r2SCAN predicts that TiPtP (space group #62) has an energy above hull of 96 meV/atom, a cohesive energy of 5.58 eV/atom, a states at Fermi level of 0.22 per eV per atom, an unenhanced Sommerfeld coefficient of 1.53 mJ/(mol K²), a density of 10.44 g/cm³ and a formation energy with spin-orbit coupling of -0.978 eV/atom.
r2SCAN predicts that MnPd2Au (space group Fm-3m) has an energy above hull of 64 meV/atom, a cohesive energy of 4.06 eV/atom, a states at Fermi level of 0.23 per eV per atom, an unenhanced Sommerfeld coefficient of 2.16 mJ/(mol K²), a density of 12.27 g/cm³ and a formation energy with spin-orbit coupling of -0.347 eV/atom.